First-principles data

BeCu2SiS4 in Ama2 by PET-OMAD-S (machine-learned potential) → formation energy -0.64 eV/atom